Crystal & Symmetry & Case & Functional & Lowest optical phonon at Γ (negative if imaginary) by PBEsol [cm⁻¹] & Highest phonon at Γ without the LO shift by PBEsol [cm⁻¹] & Lowest phonon among the waves that double the cell (negative if imaginary) by PBEsol [cm⁻¹] & Most imaginary phonon (negative, or 0 if there is none) by PBEsol [cm⁻¹] & Top of the phonon spectrum by PBEsol [cm⁻¹] & Mean phonon frequency by PBEsol [cm⁻¹] \\
\hline
NiPd2Te2 & Ibam & element: Te & PBEsol, harmonic & 71 & 275 & 41 & 0 & 275 & 130 \\